DFT results

Compound & Space group & Theory & Remark & Result \\
\hline
cobalt metaphosphate (CoP2O6) & C2/c & r2SCAN+U & - & first-order pressure coefficient of the electronic gap -19.0 meV/GPa; calculated band gap volume deformation potential 1.64 eV; calculated change in the smallest direct energy gap per unit volumetric strain 1.70 eV; logarithmic derivative of the magnetic moment with respect to volume 0.01; inverse volume compressibility 86.4 GPa \\
Hf2Ga on 4H-SiC(000-1) & - & r2SCAN with HSE06 band edges & this method failed its lab check & n-type barrier height 0.38 eV; p-type barrier height 2.76 eV \\
Ga3AlNP3 & Pmm2 & DFT (PBEsol) & - & lowest ω_opt(Γ) (< 0 if imaginary) 81.74 cm-1 \\
Hf0.56Lu0.44Ox glass & - & r2SCAN with HSE06's shift & a learned potential made the glass & calculated E_g (Tauc) 5.416 eV; refractive index n at λ = 633 nm 2.058 \\
Cs6AuH3Br2 & C2/m & r2SCAN+rVV10 & - & electron band mass 0.65 m0 \\
Ti3Co2Ir & P-3m1 & r2SCAN meta-GGA & - & elastic stiffness constant C11 314 GPa; elastic stiffness constant C12 130 GPa; elastic stiffness constant C13 123 GPa; elastic stiffness constant C33 315 GPa; elastic stiffness constant C44 86.9 GPa; elastic stiffness constant C14 -7.8 GPa \\
Sc2Zr3Rh2 & C2/m & r2SCAN meta-GGA & - & enthalpy of formation -0.52 eV per atom \\
RbKMnF6 & F-43m & DFT (PBEsol) & - & maximum site-projected spin moment 2.488 μ_B \\